DFT (r2SCAN) predicts that Ag3Hg2Mg2Na2S14Tl5 (space group #12) has a mass density of 6.49 g/cc, an energy relative to competing phases of 82 meV/atom, a cohesive energy (E_coh) of 2.88 eV per atom and a density of states at the Fermi level of 0.10 per eV per atom. DFT (r2SCAN) predicts that Sr2Pd4Sn3Bi (space group P-4m2) has a mass density of 8.08 g/cc. DFT-PBEsol predicts that Ge7Ti9 (space group #149) has a mass density of 6.19 g/cc, an energy relative to competing phases of 137 meV/atom and a density of states at the Fermi level of 0.88 per eV per atom. r²SCAN+rVV10 gives FeNb6Rh (space group #200) a mass density of 8.89 g/cc, an energy relative to competing phases of 23 meV/atom, a cohesive energy (E_coh) of 6.57 eV per atom and a density of states at the Fermi level of 0.87 per eV per atom. r²SCAN+rVV10 gives PbSnGeTe3 (space group P3m1) a mass density of 7.02 g/cc, an energy relative to competing phases of 29 meV/atom and a cohesive energy (E_coh) of 3.28 eV per atom. r²SCAN+rVV10 gives amorphous Al54Na25P11Si10 oxide (remark: a learned potential made the glass) a ρ of 2.67 g/cc. DFT (r2SCAN) gives HfScZr (space group #63) a mass density of 7.46 g/cc, an energy relative to competing phases of 29 meV/atom, a cohesive energy (E_coh) of 5.35 eV per atom and a density of states at the Fermi level of 0.87 per eV per atom. DFT (r2SCAN) gives CaCu2Si2 (space group #139) a mass density of 4.63 g/cc, an energy relative to competing phases of -35 meV/atom, a cohesive energy (E_coh) of 4.28 eV per atom and a density of states at the Fermi level of 0.29 per eV per atom. r²SCAN+rVV10 predicts that As2Ba5O2 (space group #46) has a mass density of 5.05 g/cc, an energy relative to competing phases of 21 meV/atom and a cohesive energy (E_coh) of 4.56 eV per atom. DFT (r2SCAN) predicts that La2CoGa6 (space group Fm-3m) has a mass density of 7.15 g/cc, an energy relative to competing phases of 69 meV/atom, a cohesive energy (E_coh) of 3.85 eV per atom and a density of states at the Fermi level of 0.34 per eV per atom. DFT (r2SCAN) gives HfN2Nb (space group #123) a mass density of 11.13 g/cc, an energy relative to competing phases of 131 meV/atom, a cohesive energy (E_coh) of 7.09 eV per atom and a density of states at the Fermi level of 0.43 per eV per atom. DFT (r2SCAN) predicts that Ga8Lu3Os3Sb (space group #221) has a mass density of 11.43 g/cc, an energy relative to competing phases of 23 meV/atom, a cohesive energy (E_coh) of 4.72 eV per atom and a density of states at the Fermi level of 0.19 per eV per atom. DFT (r2SCAN) gives Au4Ge (space group #121) a mass density of 15.05 g/cc, an average nearest-neighbour interatomic distance of 2.558 Å, a unit-cell edge length a of 5.871 Å and an average of the 8 shortest interatomic distances from the Ge site of 2.579 Å. r²SCAN+rVV10 gives glassy In24.4Si8Mg7.6O60.1 (remark: a learned potential made the glass) a ρ of 5.42 g/cc. DFT (r2SCAN) predicts that Sc3Si5 (space group P-62m) has a mass density of 3.42 g/cc, an energy relative to competing phases of 28 meV/atom, a cohesive energy (E_coh) of 5.05 eV per atom and a density of states at the Fermi level of 0.40 per eV per atom. DFT (r2SCAN) predicts that Mg3Ni2O4(O2) (space group C2/m) has a mass density of 4.61 g/cc, an energy relative to competing phases of 197 meV/atom and a cohesive energy (E_coh) of 4.80 eV per atom.